Computed values

With r2SCAN, we obtain for Ti6Ba2O13 (space group C2/m) a density of 4.79 g/cm³, an energy above competing phases of -9 meV/atom and a cohesive energy of 6.65 eV/atom. Calculations on Co2FeRuS5 (space group R3m) (no spin) with r2SCAN+rVV10 yield a density of 5.48 g/cm³, a cohesive energy of 4.52 eV/atom and a states at Fermi level of 0.752 per eV per atom. Calculations on amorphous Ni51Ta49 with r2SCAN (remark: a learned potential made the glass) yield a density of 13.8 g/cm³. With r2SCAN+rVV10, we obtain for amorphous Al51Si49 oxynitride with 37% N (remark: a learned potential made the glass) a density of 2.94 g/cm³. With r2SCAN, we obtain for Ag2ZnIn2S5 (space group C2221) a density of 4.75 g/cm³, an energy above competing phases of 14 meV/atom and a cohesive energy of 3.31 eV/atom. With r2SCAN, we obtain for Rh3YO6 (space group Cmmm) a density of 7.05 g/cm³. With r2SCAN+rVV10, we obtain for amorphous 51ZnO·49SnO2 (remark: a learned potential made the glass) a density of 6.20 g/cm³. Calculations on MgLi5NaTe4 (space group R3m) with optB86b-vdW yield a density of 3.51 g/cm³ and an energy above competing phases of 27 meV/atom. Calculations on AlGe2N3 (space group Pca21) with r2SCAN yield a density of 4.65 g/cm³, an energy above competing phases of 91 meV/atom and a cohesive energy of 4.83 eV/atom. With r2SCAN, we obtain for ScMg2Ca4NaS8 (space group C2/m) a density of 2.65 g/cm³, an energy above competing phases of 31 meV/atom and a cohesive energy of 4.65 eV/atom. Calculations on amorphous Hf87Lu13 oxynitride with 31% N with r2SCAN+rVV10 (remark: a learned potential made the glass) yield a density of 9.838 g/cm³, a Young's modulus of 156.166 GPa, a mean coordination of the cations of 5.995, a mean bond length of 2.140 Å and a formation energy of -3.081 eV/atom. With HSE06, we obtain for Cu2BaP4 (space group Fddd) a density of 4.337 g/cm³, a mean distance to the nearest neighbour of 2.367 Å, a lattice constant a of 6.258 Å, a lattice constant b of 8.559 Å, a lattice constant c of 22.20 Å and a mean distance from the Cu site to its 2 nearest neighbours of 2.242 Å. With r2SCAN, we obtain for Na2Co12Si7 (space group P-6) a density of 6.18 g/cm³, an energy above competing phases of 127 meV/atom, a cohesive energy of 4.55 eV/atom and a states at Fermi level of 0.43 per eV per atom. Calculations on TlAgPd12Ca2 (space group Cmme) with BEEF-vdW yield a density of 9.86 g/cm³ and a states at Fermi level of 1.12 per eV per atom. With r2SCAN, we obtain for amorphous Fe65B22Ni13 (remark: a learned potential made the glass) a density of 7.467 g/cm³, a mean coordination of 12.09, a mean bond length of 2.447 Å and a formation energy of -0.003 eV/atom. Calculations on Pd2PrO4 (space group I41/a) with PBEsol yield a density of 7.93 g/cm³, an energy above competing phases of -43 meV/atom and a states at Fermi level of 0.68 per eV per atom. Calculations on amorphous 61.5Nb2O5-12.8Ta2O5-9.2Ga2O3-16.5TiO2 (mol%) with r2SCAN+rVV10 (remark: a learned potential made the glass) yield a density of 4.560 g/cm³, a Young's modulus of 71.206 GPa, a mean coordination of the cations of 5.489, a mean bond length of 1.949 Å and a formation energy of -2.827 eV/atom. Calculations on Li9MnFe6P8O32 (space group Pm) with r2SCAN+U yield a density of 3.48 g/cm³ and an energy above competing phases of 8 meV/atom. Calculations on amorphous Bi40Nb19Te41 oxide with r2SCAN+rVV10 (remark: a learned potential made the glass) yield a density of 6.508 g/cm³, a Young's modulus of 44.749 GPa, a mean coordination of the cations of 5.034, a mean bond length of 2.141 Å and a formation energy of -1.609 eV/atom. With r2SCAN, we obtain for ZnLi2S2 (space group P3m1) (treated as non-magnetic) a density of 2.88 g/cm³ and a cohesive energy of 3.36 eV/atom. Calculations on AlFeNi2 (space group I4/mmm) with r2SCAN yield a density of 7.16 g/cm³. With r2SCAN, we obtain for Mg3Al3N5 (space group R3m) a density of 3.02 g/cm³, an energy above competing phases of 70 meV/atom and a cohesive energy of 4.86 eV/atom. In experiments on Mg3Al3N5 (hexagonal), the density is 3.05 g/cm³. With r2SCAN, we obtain for MgHfCuZn (space group F-43m) a density of 8.447 g/cm³, a mean distance to the nearest neighbour of 2.767 Å, a lattice constant a of 6.389 Å and a mean distance from the Hf site to its 8 nearest neighbours of 2.767 Å. With r2SCAN, we obtain for Sc3As2 (space group Pnma) a density of 4.60 g/cm³, an energy above competing phases of 9 meV/atom, a cohesive energy of 4.88 eV/atom and a states at Fermi level of 0.64 per eV per atom. With r2SCAN, we obtain for Ir3Te (space group P4/nmm) a density of 14.78 g/cm³, an energy above competing phases of 129 meV/atom, a cohesive energy of 5.91 eV/atom and a states at Fermi level of 0.85 per eV per atom. With r2SCAN, we obtain for AlYN2 (space group Pna21) a density of 4.36 g/cm³, an energy above competing phases of 183 meV/atom and a cohesive energy of 5.93 eV/atom. Calculations on amorphous Sn70Mg30 oxide with r2SCAN+rVV10 (remark: a learned potential made the glass) yield a density of 5.840 g/cm³, a Young's modulus of 131.439 GPa, a mean coordination of the cations of 5.659, a mean bond length of 2.063 Å and a formation energy of -2.022 eV/atom. Calculations on K2Si4O9 (space group P-1) with r2SCAN yield a density of 2.18 g/cm³, an energy above competing phases of 22 meV/atom and a cohesive energy of 5.88 eV/atom. In the lab, K2Si4O9 (phase not stated) shows a density of 2.335 g/cm³. With r2SCAN+rVV10, we obtain for amorphous 61.3La2O3-38.7TiO2 (mol%) (remark: a learned potential made the glass) a density of 5.803 g/cm³, a Young's modulus of 91.588 GPa, a mean coordination of the cations of 6.451, a mean bond length of 2.374 Å and a formation energy of -3.660 eV/atom. With PBEsol, we obtain for Hf6CeN9 (space group R-3) a density of 10.02 g/cm³, an energy above competing phases of 99 meV/atom and a states at Fermi level of 0.52 per eV per atom. With PBEsol, we obtain for AlNi2Sc (space group Fm-3m) a density of 5.88 g/cm³, an energy above competing phases of -6 meV/atom and a states at Fermi level of 0.56 per eV per atom. With r2SCAN+U, we obtain for CuSmLaBaO5 (space group Cmmm) a density of 7.16 g/cm³ and an energy above competing phases of 7 meV/atom.